Calculated properties

With PBEsol with the coupling to phonons, we obtain for Er3Ni2Ga4 in C2/m a Sommerfeld coefficient of 23.41 mJ/(mol K²).
Calculations on lanthanum molybdenum germanide (LaMoGe₃) in P6₃/mmc with PBEsol with the coupling to phonons yield a Sommerfeld coefficient of 5.07 mJ/(mol K²).